Rb2SnBr4 in Cmce
functional: HSE
calculated band gap Eg: 1.73 eV